Computed values

Sr6HoSc(BO3)6 in R-3, at 600 K / r2SCAN / lattice contribution to the thermal conductivity: 1.1 W/mK / monoisotopic lattice thermal conductivity: 1.1 W/mK / phonon thermal conductivity κ_ph in grains of size 100 nm: 1.0 W/mK / phonon thermal diffusivity: 0.38 mm²/s / ρc_v: 2.87 MJ/(m³ K) / heat-capacity-weighted mean anharmonic linewidth relative to frequency (%): 7.1
orthorhombic Sc₂TaRu₃(110) in Cmmm, a half layer of Sc termination above Ru and Sc and, on the other side, a half layer of Sc termination above Ru and Ta / r2SCAN / mean surface energy γ: 2.59 J m-2 / average of the principal surface stresses (mean of both faces, tension positive): 1.3 N/m
monoclinic AuIrS₂ in C2/c / r2SCAN / valence-band hole effective mass at an angle of 4° to c: 0.23 m0 / m*_h,b: 2.4 m0 / effective hole mass along a direction tilted 4° from the normal to the b–c plane: 4.3 m0
Zr5Sn3Te in P63/mcm / r2SCAN / mean imaginary part of the interband dielectric function from 800 to 2500 nm: 39